First-principles data

- wittichenite BiCu3S3: r²SCAN shifted to the HSE06 gap + spin-orbit coupling refractive index at 589 nm (along a) 3.89, refractive index at 589 nm (along b) 3.57, refractive index at 589 nm (along c) 3.87
- La2CdCoO6 (No. 148): r²SCAN+U shifted to the HSE06 gap refractive index at 589 nm (across c) 2.71, refractive index at 589 nm (along c) 2.66